Calculated properties

At the r2SCAN+U level, NaPu2F8 in #2 shows a total spin moment per formula unit of 9.00 μB. According to DFT (PBEsol), TiSn2O4 in P42/mbc has a total spin moment per formula unit of 0.00 μB. At the DFT (r2SCAN) level, CuZr4S8 in #156 shows a total spin moment per formula unit of 0.00 μB. According to revPBE, CoCu2 in #139 (remark: another spin order may be lower) has a total spin moment per formula unit of 1.61 μB. At the DFT (r2SCAN) level, Y3S4 in #139 shows a total spin moment per formula unit of 0.00 μB. According to DFT (PBEsol), VSn3S4Te4 in #156 (remark: another spin order may be lower) has a total spin moment per formula unit of 1.18 μB. At the DFT-LDA level, VZr2S3Se3 in P3m1 (remark: another spin order may be lower) shows a total spin moment per formula unit of 1.05 μB. At the DFT (r2SCAN) level, Mg2NCl in #156 shows a total spin moment per formula unit of 0.00 μB. According to hybrid DFT (HSE06), MnCr2S4 in P63mc has a total spin moment per formula unit of 6.00 μB. At the r2SCANh level, AuBi2 in #205 shows a total spin moment per formula unit of 0.00 μB. According to r2SCAN+U, Cs2HgMnCl6 in #225 has a total spin moment per formula unit of 0.00 μB. At the DFT (r2SCAN) level, Tl3NbO4 in P321 shows a total spin moment per formula unit of 0.00 μB.